Simulation summary

Q: What does DFT-PBEsol give for IrO4V (space group No. 65)?
A: The volume of the conventional unit cell is 121.4 Å³ and the number of atoms in the cell is 12.

Task: estimate the DFT-HSE06 result for HfLi2Au2Hg (space group Cm).
Answer: volume of the conventional unit cell (Z = 2) 215.0 Å³ and volume per atom 17.92 Å³

Q: What does HSE06+D3(BJ) give for 3R-NbS2 (space group No. 160)?
A: The volume of the conventional unit cell (hexagonal axes) is 162.5 Å³ and the number of atoms in the cell is 9.

Task: estimate the DFT-r2SCAN result for Bi2Rh2Y (space group No. 59).
Answer: volume of the conventional unit cell (Z = 2) 224.5 Å³ and volume per atom 22.45 Å³

Q: What does SevenNet-l3i5 (machine-learned potential) give for GeMg2O6Sn3 (space group No. 8)?
A: The volume of the conventional unit cell is 430.0 Å³ and the number of atoms in the cell is 24.

Q: What does rev-vdW-DF2 give for CuTe (space group No. 194)?
A: The volume of the conventional unit cell is 82.21 Å³ and the number of formula units Z is 2.

Q: What does DFT-r2SCAN give for CCa3Te (space group No. 12)?
A: The volume of the conventional unit cell (20 atoms) is 637.0 Å³ and the volume per atom is 31.85 Å³.

Q: What does vdW-DF2 give for Ta2O5 (space group Cmmm)?
A: The volume of the conventional unit cell (Z = 2) is 203.7 Å³.

Task: estimate the SevenNet-l3i5 (machine-learned potential) result for In3Al2NSb4 (space group Imm2).
Answer: volume of the conventional unit cell 577.0 Å³ and number of formula units Z 2

Task: estimate the DFT-HSE06 result for cubic CdO2.
Answer: volume of the conventional unit cell (12 atoms) 150.4 Å³

Task: estimate the PET-OMat-S (machine-learned potential) result for AlCo2Ni (space group No. 225).
Answer: volume of the conventional unit cell 180.5 Å³ and number of formula units Z 4

Q: What does PBE+D3(BJ) give for GeSe2 (space group No. 72)?
A: The volume of the conventional unit cell is 337.9 Å³, the number of atoms in the cell is 12 and the volume per atom is 28.16 Å³.

Task: estimate the DFT-PBE result for zinc-blende AlP (space group F-43m).
Answer: volume of the conventional unit cell (Z = 4) 166.9 Å³

Task: estimate the DFT-PBEsol result for Co3Ge4PtZr2 (space group No. 115).
Answer: volume of the conventional unit cell (10 atoms) 148.1 Å³ and volume per atom 14.81 Å³

Q: What does r²SCAN+rVV10 give for Bi2CMg5 (space group No. 164)?
A: The volume of the conventional unit cell is 1592 Å³, the number of formula units Z is 8 and the volume per atom is 24.87 Å³.

Task: estimate the DFT-r2SCAN result for Cl6CsInPb (space group No. 149).
Answer: volume of the conventional unit cell (9 atoms) 333.6 Å³

Task: estimate the DFT-PBEsol result for Pt5Pd3 (space group P4/mmm).
Answer: volume of the conventional unit cell (8 atoms) 118.5 Å³

Q: What does DFT-PBEsol give for Al3GaN4 (space group No. 6)?
A: The volume of the conventional unit cell is 85.54 Å³ and the number of formula units Z is 1.

Task: estimate the r²SCAN+rVV10 result for Ti4AlGe7 (space group I-4m2).
Answer: volume of the conventional unit cell 378.5 Å³, number of atoms in the cell 24 and volume per atom 15.77 Å³

Task: estimate the DFT-r2SCAN result for AlFe3Zr2 (space group No. 194).
Answer: volume of the conventional unit cell 183.1 Å³ and number of formula units Z 2

Q: What does DFT-r2SCAN give for HfN2U (space group No. 123)?
A: The volume of the conventional unit cell (Z = 1) is 51.50 Å³ and the volume per atom is 12.88 Å³.

Task: estimate the DFT-HSE06 result for Si3Zr (space group No. 221).
Answer: volume of the conventional unit cell (Z = 1) 62.16 Å³

Task: estimate the DFT-HSE06 result for Al3Rh3Si (space group No. 166).
Answer: volume of the conventional unit cell (hexagonal axes) 300.5 Å³ and number of formula units Z 3

Task: estimate the r²SCAN+rVV10 result for HfNb (space group No. 227).
Answer: volume of the conventional unit cell 314.1 Å³ and number of formula units Z 8